CuInSeS in I212121 was studied in DFT-r2SCAN, where its net moment equals 0.00 μB/formula unit.